Calculated properties

formula	space group	system	method	result
PtRh3Al	Imm2	-	r2SCAN	wavenumber of the lowest-lying optical phonon at the Brillouin zone centre (negative if imaginary) 90.28 cm⁻¹
C16H15NO	P1	-	r2SCAN+rVV10	theoretical direct band gap 3.90 eV
TiRhAuZn	P4mm	-	r2SCAN	absorption cross section per particle volume (C_abs/V) for a small sphere immersed in water, 400 to 700 nm 14 μm²/μm³; absorption cross section per particle volume (C_abs/V) for a small sphere immersed in water, 700 to 1350 nm 4.6 μm²/μm³
LaIrAl	Pbcm	-	r2SCAN	average Bader volume per La atom 22.4 Å³; average Bader volume per Ir atom 32.2 Å³; average Bader volume per Al atom 10.0 Å³
Ti8C4N3	C2/m	-	r2SCAN	average Bader volume per Ti atom 8.9 Å³; average Bader volume per C atom 12.5 Å³; average Bader volume per N atom 11.7 Å³
cubic TiS2	Fd-3m	+4.5% shear strain between [110] and [001]	PBEsol	wavenumber of the lowest-lying optical phonon at the Brillouin zone centre (negative if imaginary) 59.95 cm⁻¹
SnBi	P4/nmm	-	r2SCAN+rVV10	strain ε of the layer when freed from the bulk -3.6 %; bulk layer spacing d 4.52 Å; minimum interlayer atom–atom distance 3.88 Å
Bi3SbS6	P21/m	-	an optimally tuned hybrid with spin-orbit coupling	theoretical band gap 1.18 eV
Rb3Ac(BO3)2	P-3m1	-	r2SCAN	theoretical band gap 3.31 eV
EuHfO3	Imma	-	HSE06	theoretical band gap 2.18 eV
ScSi(111) [Cmcm] grown on HfO2(100) [P42/nmc]	-	-	r2SCAN+rVV10	shortest distance across the interface 2.00 Å; interfacial dipole shift 0.91 eV
MnIn2SeS3	P1	-	r2SCAN+rVV10	net magnetic moment μ 0.00 μB/atom
Pd7Cu	Fm-3m	-	GFN1-xTB (tight binding)	wavenumber of the lowest-lying optical phonon at the Brillouin zone centre (negative if imaginary) 79.47 cm⁻¹
Ba2IBrF2	P4mm	-	HSE06	theoretical band gap 5.43 eV
Sc2Ti4Si3N3	C2/c	-	r2SCAN	imaginary part of the interband dielectric function at 3 eV 12; imaginary part of the interband dielectric function at 5 eV 10
Ti2PdN	P63/mmc	-	r2SCAN	color coordinate L* 76; CIELAB a* 9; b* (CIELAB color) 0.00; chroma C* 9